With r²SCAN, we obtain for Au2PdBa (space group R-3m, #166) a λ_dip (reflectance) of 720 nm and a reflectivity at the dip wavelength of 44 %.
Calculations on Sr2SF2 (space group I4/mmm, #139) with MGGAC (remark: doubtful) yield a hole effective mass mh* harmonically averaged over directions of 1.157 mₑ.
Calculations on a sulfur substitutional on phosphorus in wurtzite BP (at the defect's most favorable μ limit) with r²SCAN with HSE06 band edges (remark: further charges may be stable) yield a defect formation energy with EF halfway between the VBM and CBM of 1.49 eV.
With r²SCAN, we obtain for Fe4Pt5Ni (space group P4/mmm) (at 3 GPa) a volume per atom of 13.6 Å3/atom.